Simulation summary

Calculations on an indium antisite on the calcium site (In_Ca) in monoclinic CaIn2F8 in C2/m with HSE06 (remark: further charges may be stable) yield an E(1+/1-) - E_VBM of 6.12 eV and an E_CBM - E(1+/1-) of 0.78 eV.